Simulation summary

crystal  symmetry  case  method  remark  result
InGa2Al3As4Sb2  Cm  -3% uniaxial strain along [100]  HSE06  -  theoretical minimum direct band gap 0.771 eV
NH4NO3  P-421m  -  r2SCAN+rVV10  -  valence-band hole effective mass within the ab plane 34 mₑ; hole effective mass along [001] 2.4 mₑ
Fe$_{2}$PdPt$_{3}$ intermetallic  #70  -  r2SCAN  -  bulk modulus 219 GPa
HfTi$_{2}$Pt$_{9}$ intermetallic  #123  -  r2SCAN  -  principal EFG component V$_{zz}$ at the Ti site 0.00 ×10²¹ V/m²
V$_{8}$MoWAl$_{2}$ intermetallic  #139  -  LDA  -  mean density of states in a window of roughly ±0.4 eV centred on E$_{F}$ 0.981 states/eV per atom
Fr$_{3}$AmF$_{8}$ (francium americium fluoride)  #139  -  r2SCAN  -  number of 6d electrons per americium atom in filled states 1.1; occupied Am 6d band center relative to the valence band maximum -3.15 eV; number of 5f electrons per americium atom in filled states 5.5; occupied Am 5f band center relative to the valence band maximum -1.71 eV; number of 2p electrons per fluorine atom in filled states 5.5; occupied F 2p band center relative to the valence band maximum -1.91 eV
Mg$_{5}$Ga intermetallic  #65  -  r2SCAN  -  free-carrier plasma energy without interband screening 7.47 eV; minimum unscreened ħω_p over polarizations 7.40 eV; lowest plasmon excitation energy 11.75 eV; −ε$_{1}$/ε$_{2}$ at 633 nm 2.1; total solar absorptance of an opaque surface 14 %; visible light transmittance of a 10 nm film 19 %
Rh6Sn5B2  P-62m  -  r2SCAN with spin–orbit coupling  The undoped crystal's own electrons and holes change the coefficient by 10 μV/K or more up to 10²¹ per cm³ at 300 K, up to 10²¹ at 600 K and up to 10²¹ at 900 K, and the second set's often at heavier doping and lower temperature too. Those values hang on the overlap, and on giving electrons and holes the same relaxation time. r2SCAN can close a real gap. HSE06 gives these bands no gap  S$_{undoped}$(300 K) 3 μV/K; S$_{undoped}$(600 K) 3 μV/K; S$_{undoped}$(900 K) 1 μV/K
In$_{2}$CrF$_{5}$ (indium chromium fluoride)  #2  -  r2SCAN+U  -  E$_{hull}$ 9 meV atom⁻¹; crystallographic density D$_{x}$ 4.73 g/cm3
NaAt  #225  -  r2SCAN with spin–orbit coupling  -  r²SCAN energy gap with spin-orbit interaction 2.36 eV
ziesite (Cu$_{2}$V$_{2}$O$_{7}$)  -  -  r2SCAN+U  -  V quadrupolar coupling constant C$_{Q}$ (absolute value) 4.37 MHz; V NQR frequency ν$_{NQR}$ (highest line) 0.926 MHz
CaPb3Te4  R-3m  -  r2SCAN+rVV10  -  theoretical E$_{g}$ 1.30 eV
Pd$_{6}$AuBi$_{2}$ intermetallic  #12  -  r2SCAN  -  E$_{f}$ -0.21 eV atom⁻¹
Cu$_{2}$VO$_{5}$ (copper vanadium oxide)  #14  -  r2SCAN+U+rVV10  -  E$_{f}$ -1.32 eV atom⁻¹
MoAu$_{7}$ intermetallic  #187  -  r2SCAN  -  mean density of states in a window of roughly ±0.2 eV centred on E$_{F}$ 0.579 states/eV per atom; Hill shear modulus 34.19 GPa; VRH Young's modulus 95.95 GPa; elastic constant C$_{11}$ 200.6 GPa; elastic constant C$_{12}$ 150.8 GPa; elastic constant C$_{13}$ 132.9 GPa
ScPd$_{8}$Cu$_{2}$ intermetallic  #12  -  r2SCAN  -  mean Sc Bader volume 9.6 Å3; mean Pd Bader volume 16.1 Å3; mean Cu Bader volume 11.5 Å3